First-principles data

| Crystal | Symmetry | Method | High-frequency dielectric constant | Lowest optical phonon frequency at Γ [cm⁻¹] | ω_max(Γ) with LO–TO splitting [cm⁻¹] | Pekar factor 1/ε_∞ − 1/ε_0 |
|---|---|---|---|---|---|---|
| sulvanite-type Cu3VTe4 | P-43m | r²SCAN | 10.11 | 64 | 294 | 0.0068 |